{"formula": "C₇H₁₂O₂", "sg": "P2₁, no. 4", "xc": "r2SCAN+rVV10", "energy spacing of the two uppermost valence bands [eV]": 0.02}
{"formula": "PrBiO₂Cl₂", "sg": "P4mm, no. 99", "xc": "r2SCAN", "energy spacing of the two uppermost valence bands [eV]": 0.52}
{"formula": "K₃La(PO₄)₂", "sg": "P2₁/m, no. 11", "xc": "r2SCAN", "energy spacing of the two uppermost valence bands [eV]": 0.00}
{"formula": "LiTb₂CuO₂Se₂", "sg": "P-4m2, no. 115", "xc": "r2SCAN", "energy spacing of the two uppermost valence bands [eV]": 0.00}
{"formula": "Ca₃MoO₆", "sg": "C2/m, no. 12", "xc": "r2SCAN", "energy spacing of the two uppermost valence bands [eV]": 0.00}
{"formula": "K₂Ca(TeO₃)₂", "sg": "R-3m, no. 166", "xc": "r2SCAN", "energy spacing of the two uppermost valence bands [eV]": 0.21}
{"formula": "Cu2MgSiTe3S", "sg": "Cm", "xc": "r2SCAN+rVV10", "energy spacing of the two uppermost valence bands [eV]": 0.03}
{"formula": "Pb3CdSe4", "sg": "R-3m", "xc": "r2SCAN+rVV10", "energy spacing of the two uppermost valence bands [eV]": 1.04}
{"formula": "tetragonal LaVO₄", "sg": "I4₁/amd, no. 141", "xc": "r2SCAN", "energy spacing of the two uppermost valence bands [eV]": 0.00}
{"formula": "La₂CuScS₅", "sg": "Cmc2₁, no. 36", "xc": "r2SCAN", "energy spacing of the two uppermost valence bands [eV]": 0.19}
{"formula": "K₂SnP₂", "sg": "Ibam, no. 72", "xc": "r2SCAN+rVV10", "energy spacing of the two uppermost valence bands [eV]": 0.29}
{"formula": "GeO2", "sg": "Pna21", "xc": "r2SCAN", "energy spacing of the two uppermost valence bands [eV]": 0.00}
{"formula": "C11H14N2O6S", "sg": "P21", "xc": "r2SCAN+rVV10", "energy spacing of the two uppermost valence bands [eV]": 0.00}
{"formula": "Li2HfS3", "sg": "C2/m", "xc": "r2SCAN", "energy spacing of the two uppermost valence bands [eV]": 0.00}
{"formula": "Cs2KBr3", "sg": "P-3m1", "xc": "r2SCAN+rVV10", "energy spacing of the two uppermost valence bands [eV]": 0.00}
{"formula": "MgSbF₅", "sg": "P2₁/c, no. 14", "xc": "r2SCAN", "energy spacing of the two uppermost valence bands [eV]": 0.00}